DFT results

At the MS-B86bl level, cubic Sr6In2O (#225) (-1% strain applied along the [111] axis) shows an electronic density of states near the Fermi level (within about 0.2 eV) of 1.147 states/eV per atom.
According to DFT (PBEsol), rhombohedral Lu2AsTe (#160) has a lowest Γ-point phonon frequency excluding acoustic modes (imaginary reported as negative) of 101.1 cm^-1, a phonon-limited basal-plane resistivity at 300 K of 24.47 uOhm cm, an e-ph resistivity at 300 K (I ∥ c) of 133.9 uOhm cm, an electron-phonon coupling constant λ of 0.267 and an electron mean free path at 300 K of 6.679 nm.
According to DFT (r2SCAN), tetragonal Zn2SnGeP4 (#82) (temperature: 300 K) has a size of cubic forces relative to harmonic forces in per cent for classical thermal motion of 16, a percent of heat-carrying phonon scattering due to four-phonon processes of 10 and a wave-like tunneling share of κ_L in percent of 0.00.
At the PBEsol+DMFT at 600 K with a fixed double counting level, MnNiAs (Pnma) shows a share of the density of states projected onto magnetic ions at the poorer gap edge in dynamical mean-field theory (0 if there is no gap or a wide band sets it) of 0.00 %.
At the HSEsol level, the (10-10) surface of trigonal BaMnP2S8 (#147) (10.0 Å thick film) shows a magnetic moment of 0.2 μB per atom.
According to DFT (r2SCAN), SrCu2Se2 (Pnma) has a mean Bader charge on strontium atoms of 1.49 e, a mean Bader charge on copper atoms of 0.30 e and a mean Bader charge on selenium atoms of -1.05 e.
At the r2SCAN+rVV10 level, orthorhombic K2LiBaBr5 (#36) shows an E(VB) − E(VB−1) of 0.00 eV.
At the EAM (force field) level, Pt3Au2Cu (P-3m1) (-0.5% uniaxial strain along [1-100]) shows a lowest Γ-point phonon frequency excluding acoustic modes (imaginary reported as negative) of 30.02 cm^-1.